tetragonal Mg2La3In (space group P4/mmm, no. 123) by r²SCAN → volume of the conventional unit cell (6 atoms) 188.6 Å³